3R-MoSSe (R3m, No. 160), under 2 GPa pressure | PBEsol on HSE06 bands + SOC | 300 K electron mobility averaged over x, y and z: 194.0 cm²/Vs | in-plane (basal) electron mobility at room temperature: 182.6 cm²/Vs | μ_e,∥c (300 K): 216.7 cm²/Vs | hole mobility μ_h at room temperature (averaged over directions): 268.6 cm²/Vs | mobility of holes parallel to the basal plane at room temperature: 337.3 cm²/Vs | c-axis μ_p at room temperature: 131.1 cm²/Vs